formula  space group  theory  result
Ba2ZnCoO2Te2  P3m1  r²SCAN+rVV10  m* of holes parallel to the (001) plane 2.0 mₑ
copper(II) tantalate  C2/m  r²SCAN  b-axis hole effective mass 6.6 mₑ; hole effective mass along a direction 24° from [101] 15 mₑ
AgCu2VSe4  P-42m  r²SCAN  m* of holes parallel to the (001) plane 1.0 mₑ; effective hole mass along the crystallographic c axis 0.50 mₑ
magnesium sulphide  P63mc  r²SCAN  m* of holes parallel to the (001) plane 3.4 mₑ; effective hole mass along the crystallographic c axis 1.1 mₑ
Bi2MgPdO6  P21/c  r²SCAN  effective mass of holes at 10° to the c-axis 1.5 mₑ; b-axis hole effective mass 3.7 mₑ; hole mass 10° off the bc-plane normal 3.9 mₑ
6H-barium titanium oxide  -  r²SCAN  m* of holes parallel to the (001) plane 2.6 mₑ; effective hole mass along the crystallographic c axis 2.8 mₑ
La2AlVO6  P21/c  r²SCAN+U  m* of holes at 4° from the a-axis 15 mₑ; b-axis hole effective mass 16 mₑ; m_h* (4° from c*) 21 mₑ
Fr3OsH7  Fmm2  r²SCAN  b-axis hole effective mass 7.6 mₑ; a-axis hole effective mass 11 mₑ; effective hole mass along the crystallographic c axis 12 mₑ